AlGaAsSb in R3m, #160 by PET-MAD-S 1.6+D3(BJ) (machine-learned potential) => unit cell volume (hexagonal axes, 12 atoms) 305.2 Å³
InZn₂Zr₆ in Immm, #71 by DFT-r2SCAN => unit-cell volume 767.9 Å³, number of atoms in the cell 36
TiHfSe₂Te₂ in Cm, #8 by r2SCAN+D3(BJ) => conventional cell volume 317.9 Å³, number of formula units Z 2, volume per atom 26.49 Å³
In₅P₃As₂ in Cm, #8 by DFT-PBE => unit cell volume 553.2 Å³, number of formula units Z 2
CuAs₂O₆ in C2/m, #12 by r2SCAN+U => unit-cell volume (Z = 2) 178.2 Å³
Mg2SeI2 in R-3m by rev-vdW-DF2 => unit cell volume (hexagonal axes, Z = 3) 423.0 Å³
Bi₆Ga₅In in P3m1, #156 by optPBE-vdW => unit cell volume (Z = 1) 421.0 Å³
Hg₃Tl₂Te₄ in C2/c, #15 by DFT-PBEsol => cell volume 1122 Å³, number of formula units Z 4
PtC₂O₂Cl₂ in P1̄, #2 by r2SCAN+D4 => cell volume 285.6 Å³, number of atoms in the cell 14
SrRa₂Br₆ in P6̄2m, #189 by PET-MAD-S 1.6 (machine-learned potential) => volume of the unit cell (9 atoms) 307.5 Å³, volume per atom 34.17 Å³
V₂LuErO₈ in I4̄, #82 by PET-OMat-S (machine-learned potential) => conventional cell volume (Z = 2) 281.9 Å³
rock-salt scandium monoantimonide in Fm3̄m, #225 by DFT-PBEsol => conventional cell volume 195.9 Å³, number of formula units Z 4
Ga₂BaTe₄ in P4/nbm, #125 by DFT-PBEsol => conventional cell volume 471.6 Å³, number of atoms in the cell 14, volume per atom 33.68 Å³
perovskite-type Rh₃LaB by WC => unit cell volume (Z = 1) 76.12 Å³, volume per atom 15.22 Å³
MnPt3Ga2 in P-3m1 by DFT-HSE06 (remark: not the ground state) => volume of the conventional unit cell (6 atoms) 90.77 Å³
AlGa₂InN₂Sb₂ in Pm, #6 by DFT-HSE06 => volume of the conventional unit cell 162.5 Å³, number of atoms in the cell 8, volume per atom 20.31 Å³
cooperite (platinous sulfide) by DFT-r2SCAN => volume of the unit cell (Z = 2) 74.68 Å³, volume per atom 18.67 Å³
CdPbSTe in R3m, #160 by DFT (LDA) => conventional cell volume (hexagonal axes) 788.3 Å³, number of atoms in the cell 24
chalcopyrite-ordered Ga₂AsSb by DFT-HSE06 => unit cell volume 411.4 Å³, number of formula units Z 4, volume per atom 25.71 Å³
Sn₄Zr₅ in P6₃/mcm, #193 by DFT-r2SCAN => volume of the conventional unit cell (Z = 2) 401.8 Å³
OsCo5Ga6 in Immm by PET-OMat-S (machine-learned potential) => unit-cell volume 298.1 Å³, number of atoms in the cell 24
Ag3Pd5 in Cm by DFT-PBEsol => volume of the unit cell (16 atoms) 244.2 Å³, volume per atom 15.26 Å³
SnCu₄Mg in F4̄3m, #216 by DFT-r2SCAN => cell volume 340.8 Å³, number of formula units Z 4
VTi₄N₄ in I4/m, #87 by DFT-r2SCAN => conventional cell volume (18 atoms) 185.4 Å³, volume per atom 10.30 Å³